Simulation summary

| Compound | Symmetry | Method | Result |
|---|---|---|---|
| TbPO4 | I41/amd | GGA-PBE | unit cell volume (24 atoms) 298.6 Å³; volume per atom 12.44 Å³ |
| MoNb | Cmmm, #65 | PET-OMat-S (machine-learned potential) | unit cell volume (4 atoms) 67.70 Å³ |
| PbZnHf₄C₂ | P6̄m2, #187 | GGA-PBE | unit cell volume 139.3 Å³; number of atoms in the cell 8 |
| Ca₃AsP₂ | P6̄2m, #189 | HSE | unit cell volume (12 atoms) 299.3 Å³ |
| SnCu₄Mg | F4̄3m, #216 | HSE | unit cell volume 352.0 Å³; number of formula units Z 4 |
| CrNa₂O₄ | I4̄, #82 | r²SCAN | unit cell volume 212.4 Å³; number of formula units Z 2 |
| SnCdO₂ | Pmn2₁, #31 | SevenNet-0 (machine-learned potential) | unit cell volume 129.9 Å³; number of atoms in the cell 8 |
| Rh₂ThSi₂ | I4/mmm, #139 | rev-vdW-DF2 | unit cell volume 170.5 Å³; number of formula units Z 2; volume per atom 17.05 Å³ |
| 1T-TiSe₂ | P3̄m1, #164 | LDA | unit cell volume (3 atoms) 59.18 Å³; volume per atom 19.73 Å³ |
| ZnCd₇Se₈ | P3m1, #156 | SG4 | unit cell volume 440.4 Å³; number of formula units Z 1 |
| CoW | Pmma, #51 | GGA-PBEsol | unit cell volume 50.79 Å³; number of atoms in the cell 4 |
| Ir₂SrBa₃O₉ | P3̄m1, #164 | GGA-PBEsol | unit cell volume 231.7 Å³; number of atoms in the cell 15; volume per atom 15.44 Å³ |
| AlRhCo | Pmmm, #47 | SevenNet-0 (machine-learned potential) | unit cell volume 48.39 Å³; number of formula units Z 1; volume per atom 16.13 Å³ |
| CaAs2 | Pnma | GGA-PBEsol | unit cell volume 265.0 Å³; number of formula units Z 4; volume per atom 22.08 Å³ |
| Bi₅Hf₃La | P6̄2m, #189 | GGA-PBE | unit cell volume (9 atoms) 366.9 Å³; volume per atom 40.77 Å³ |
| α-Mg₃Sb₂ | - | PET-OMat-S (machine-learned potential) | unit cell volume 132.7 Å³; number of atoms in the cell 5; volume per atom 26.54 Å³ |
| Np₃ZnTl₂O₁₂ | C2/m, #12 | r²SCAN | unit cell volume 623.5 Å³; number of atoms in the cell 36; volume per atom 17.32 Å³ |
| SnPb₆SSe₆ | R3m, #160 | PBEsol0 | unit cell volume (hexagonal axes) 1164 Å³; number of atoms in the cell 42 |
| Zn₃Ni₂Nb | P4/mmm, #123 | GGA-PBEsol | unit cell volume 76.97 Å³; number of atoms in the cell 6 |
| Sn₂PO₅H | P1, #1 | r2SCAN+rVV10 | unit cell volume 136.0 Å³; number of formula units Z 1; volume per atom 15.11 Å³ |
| ordered Hg₀.₆Zn₀.₄Te | Imm2, #44 | PET-OMAD-S (machine-learned potential) | unit cell volume (20 atoms) 635.9 Å³; volume per atom 31.80 Å³ |
| ordered In₀.₅Ga₀.₅F₂ | C2/c, #15 | r2SCAN+rVV10 | unit cell volume (24 atoms) 442.3 Å³ |
| Hg₆CdSe₃Te₄ | R3m, #160 | GGA-PBEsol | unit cell volume (hexagonal axes, Z = 3) 1348 Å³ |
| ZnCdRb₂H₂Te₂ | Pmc2₁, #26 | r2SCAN+rVV10 | unit cell volume 447.7 Å³; number of atoms in the cell 16; volume per atom 27.98 Å³ |